Calculated properties

Compound; Space group; Functional; Result
F7Na2RhZn; Imma, #74; r²SCAN; "hole mass (along b) 11 m_e; hole mass (along c) 14 m_e; hole mass (along a) 15 m_e"
BaLaSb2Te6; P21/c, #14; r²SCAN+rVV10; "hole mass (at 17° from [10−1]) 0.14 m_e; hole mass (along b) 2.2 m_e; hole mass (at 31° from the normal to the bc plane) 2.9 m_e"
CaBi2TiO6; R3; r²SCAN; "hole mass (in the ab plane) 6.4 m_e; hole mass (along c) 7.0 m_e"
MnHC2O3; P21/c; r²SCAN; "hole mass (along b) 2.6 m_e; hole mass (at 17° from [101]) 3.0 m_e; hole mass (at 28° from a) 23 m_e"
K2Li2SnTe4; Fmm2, #42; r²SCAN+rVV10; "hole mass (along b) 0.40 m_e; hole mass (along a) 1.4 m_e; hole mass (along c) 1.5 m_e"
NdSe2; P21/c; r²SCAN+rVV10; "hole mass (along c) 0.096 m_e; hole mass (along b) 0.20 m_e; hole mass (along a) 8.5 m_e"
F3OSb; Imma, #74; r²SCAN+rVV10; "hole mass (along a) 2.1 m_e; hole mass (along b) 3.4 m_e; hole mass (along c) 5.2 m_e"
Br8Na2SrU; P2/m, #10; r²SCAN+U; "hole mass (at 16° from the normal to the bc plane) 4.3 m_e; hole mass (at 16° from c) 9.5 m_e; hole mass (along b) 20 m_e"
Ba2CaWO6; C2/m; r²SCAN; "hole mass (along c) 3.0 m_e; hole mass (along b) 3.1 m_e; hole mass (normal to the bc plane) 3.5 m_e"